Computed values

Q: What does HSE06 give for Rb2Pt3S4 (Fmmm, no. 69)?
A: The cell volume (36 atoms) is 932.8 Å³ and the volume per atom is 25.91 Å³.